First-principles data

| Crystal | Symmetry | Case | Functional | Result |
|---|---|---|---|---|
| ZrCr2MnO8 | Cm | on the lattice of TiCr2MnO8 | DFT (PBEsol) | maximum atom-resolved spin moment 2.390 Bohr magnetons |
| CuGeF4 | C2/c | at 3 GPa | HISS | maximum atom-resolved spin moment 0.848 Bohr magnetons |
| monoclinic Cu2NiSnO4 | P2/m | ↑↓↑↓ spin order | hybrid DFT (HSE06) | maximum atom-resolved spin moment 1.700 Bohr magnetons; magnetic energy difference E − E(FM start) -3.007 meV per Ni atom |
| hexagonal MnI3 (manganese(III) iodide) | P6_3/mcm | 90° spiral spin structure | hybrid DFT (HSE06) | maximum atom-resolved spin moment 4.193 Bohr magnetons |